Simulation summary

Within PET-OMAD-S (machine-learned potential), scheelite VLuO₄ is found to have a cell volume (24 atoms) of 271.5 Å³.

Within PET-OMat-S (machine-learned potential), tetragonal SnYCd₂N [P4/mmm] is found to have a volume of the conventional unit cell (5 atoms) of 105.4 Å³ and a volume per atom of 21.09 Å³.

orthorhombic Ir₂LaSi₄ [Pnma] was studied in r2SCAN, where its unit cell volume (Z = 4) equals 463.4 Å³.

TiPtSi [F-43m] was studied in PET-OMat-S+D3(BJ) (machine-learned potential), where its unit cell volume (Z = 4) equals 198.2 Å³.

rhombohedral GaBiCl₆ [R3̄] was studied in PBEsol, where its cell volume V (hexagonal axes) equals 588.6 Å³ and its number of atoms in the cell equals 24.

MgZn9In2Te12 [R3m] was studied in r2SCAN, where its cell volume (hexagonal axes) equals 2131 Å³ and its number of atoms in the cell equals 72.

rhombohedral Ni₇P₃ [R3̄] was studied in r2SCAN, where its cell volume (hexagonal axes, 60 atoms) equals 670.2 Å³.

Within HSE06+D3, YI3 [R-3] is found to have a unit cell volume (hexagonal axes) of 952.3 Å³ and a number of atoms in the cell of 24.

monoclinic CdLiRbS₂ [C2/m] was studied in PBEsol, where its unit cell volume equals 504.6 Å³, its number of atoms in the cell equals 20 and its volume per atom equals 25.23 Å³.

Within PBEsol, cubic RuCaO₃ is found to have a conventional cell volume of 57.81 Å³ and a number of formula units Z of 1.

Within r2SCAN+rVV10, Na3RhTe6 [R-3c] is found to have a unit-cell volume (hexagonal axes) of 1729 Å³ and a number of formula units Z of 6.

Within r2SCAN+U, tetragonal SrNi₂As₂O₈ [I4₁cd] is found to have a unit cell volume (104 atoms) of 1217 Å³ and a volume per atom of 11.70 Å³.